Simulation summary

Sb on Sn's site in tetragonal SrSnO3 (space group I4/mcm) was studied in HSE, where its (+/0) donor level above the valence band equals 3.47 eV and its (+/0) donor level below the conduction band equals 0.01 eV.
Va_N in MgGa₂SiN₄ (space group I4̄2m, no. 121) was studied in DD-RSH-CAM, where its (3+/2+) triple donor level above the valence band equals 1.13 eV, its (3+/2+) triple donor level below the conduction band equals 3.70 eV, its (2+/+) double donor level above the valence band equals 1.27 eV, its (2+/+) double donor level below the conduction band equals 3.56 eV, its (+/0) donor level above the valence band equals 3.90 eV and its (+/0) donor level below the conduction band equals 0.92 eV.
Pb on Bi's site in BiSc(BO3)2 (space group R-3) was studied in r2SCAN with HSE06 band edges, where its (+/0) donor level above the valence band equals 1.22 eV, its (+/0) donor level below the conduction band equals 3.91 eV, its (0/-) acceptor level above the valence band equals 1.38 eV and its (0/-) acceptor level below the conduction band equals 3.75 eV.
Within HSE, C_O in amorphous La₂O₃ (avg. over sites) (remark: this method failed its lab check; a learned potential made the glass) is found to have a (+/-) transition level above the valence band of 3.53 eV, a (+/-) transition level below the conduction band of 1.25 eV, a (0/2-) transition level above the valence band of 3.42 eV, a (0/2-) transition level below the conduction band of 1.36 eV, a (+/2-) transition level above the valence band of 3.44 eV and a (+/2-) transition level below the conduction band of 1.33 eV.
Va_Se in CuBSeS (space group Cc, no. 9) was studied in r2SCAN with HSE06 band edges, where its (2+/0) transition level above the valence band equals 0.34 eV, its (2+/0) transition level below the conduction band equals 2.04 eV, its (0/-) acceptor level above the valence band equals 1.14 eV, its (0/-) acceptor level below the conduction band equals 1.23 eV, its (-/2-) double acceptor level above the valence band equals 1.78 eV and its (-/2-) double acceptor level below the conduction band equals 0.59 eV.
Within r2SCAN with HSE06 band edges, Oᵢ in PtP₂O₆ (space group Pmna, no. 53) (remark: further charges may be stable) is found to have a (0/-) acceptor level above the valence band of 1.40 eV, a (0/-) acceptor level below the conduction band of 2.99 eV, a (-/2-) double acceptor level above the valence band of 2.72 eV and a (-/2-) double acceptor level below the conduction band of 1.67 eV.
Within r2SCAN with HSE06 band edges, N_O in rhombohedral SmOF (remark: further charges may be stable; 4f levels left out) is found to have a (3+/2+) triple donor level above the valence band of 1.32 eV, a (3+/2+) triple donor level below the conduction band of 4.92 eV, a (2+/0) transition level above the valence band of 1.90 eV, a (2+/0) transition level below the conduction band of 4.34 eV, a (0/-) acceptor level above the valence band of 2.32 eV and a (0/-) acceptor level below the conduction band of 3.92 eV.
The Si_Zr-Mg_Zr complex in monoclinic ZrO₂ was studied in r²SCAN (remark: the host may rearrange around Mg_Zr–Si_Zr(+1); a lower state of Mg_Zr–Si_Zr(+1) may be missing; the host may rearrange around Mg_Zr–Si_Zr(0)), where its (+/0) donor level above the valence band equals 0.14 eV.
Within HSE, As on Si's site next to a vacancy of Si in diamond cubic Si (space group Fd-3m) is found to have a (+/0) donor level above the valence band of 0.18 eV, a (+/0) donor level below the conduction band of 0.97 eV, a (0/-) acceptor level above the valence band of 0.79 eV and a (0/-) acceptor level below the conduction band of 0.35 eV.
S_Hg in cinnabar (HgS) was studied in DD-RSH-CAM (remark: further charges may be stable), where its (2+/0) transition level above the valence band equals 0.72 eV and its (2+/0) transition level below the conduction band equals 1.63 eV.
Within HSE, Va_Si in Ti₂Pt₂SnSi (space group Pm, no. 6) (crystallographic site 1a located at 0.25, 0, 0.24) is found to have a (-/2-) double acceptor level above the valence band of 0.89 eV, a (-/2-) double acceptor level below the conduction band of 0.55 eV, a (2-/3-) triple acceptor level above the valence band of 1.04 eV, a (2-/3-) triple acceptor level below the conduction band of 0.40 eV, a (3-/4-) transition level above the valence band of 1.26 eV and a (3-/4-) transition level below the conduction band of 0.18 eV.
Cl_O in Sn₃O₄ (space group P4₂/mbc, no. 135) (Wyckoff position 8g (0.33, 0.83, 0.25)) was studied in HSE, where its (+/-) transition level above the valence band equals 1.80 eV and its (+/-) transition level below the conduction band equals 0.56 eV.